With r2SCAN meta-GGA, we obtain for FeAlNa2O4 (#10) a unit-cell volume (Z = 1) of 79.55 Å³.
With MACE-MPA-0 (machine-learned potential), we obtain for T-phase silver niobium oxide a volume of the conventional unit cell (10 atoms) of 127.3 Å³.
Calculations on In3AlSc2Y2N8 (#3) with DFT (PBE) yield a unit cell volume (16 atoms) of 202.3 Å³ and a volume per atom of 12.64 Å³.
Calculations on Pt6CrMo (#123) with r2SCAN meta-GGA yield a cell volume V of 120.9 Å³, a number of formula units Z of 1 and a volume per atom of 15.11 Å³.
Calculations on Sn5Mg3 (#47) with DFT-LDA yield a conventional cell volume (8 atoms) of 190.0 Å³ and a volume per atom of 23.75 Å³.
Calculations on Au2Co2O5 (#12) with r2SCAN+U yield a unit cell volume (Z = 8) of 967.7 Å³.
With DFT-LDA, we obtain for CdSb4 (P21/c) a volume of the conventional unit cell (10 atoms) of 308.4 Å³ and a volume per atom of 30.84 Å³.
Calculations on Hg4STe3 (P3m1) with HSE06 hybrid DFT yield a cell volume (8 atoms) of 264.4 Å³.
With r2SCAN+rVV10, we obtain for PdAgO2 (P63/mmc) a unit cell volume (Z = 2) of 106.0 Å³.
Calculations on CaPb3Se4 (Cmmm) with SCAN yield a cell volume V (16 atoms) of 457.3 Å³.
With HSE06 hybrid DFT, we obtain for B4 magnesia a conventional cell volume (4 atoms) of 47.16 Å³.
Calculations on CuEuTeF (#129) with SevenNet-l3i5 (machine-learned potential) yield a cell volume of 164.6 Å³ and a number of atoms in the cell of 8.
Calculations on BiInGa2O6 (P-3m1) with SevenNet-l3i5 (machine-learned potential) yield a cell volume (Z = 1) of 129.0 Å³ and a volume per atom of 12.90 Å³.
Calculations on mercuric selenide (#31) with PET-OMAD-S (machine-learned potential) yield a unit-cell volume (Z = 6) of 317.0 Å³.
With SevenNet-l3i5 (machine-learned potential), we obtain for WNbO5 (#107) a unit cell volume of 269.6 Å³, a number of formula units Z of 2 and a volume per atom of 19.26 Å³.
With r2SCAN+U+rVV10, we obtain for Sn2CoO2F3 (#14) a volume of the conventional unit cell (64 atoms) of 930.6 Å³.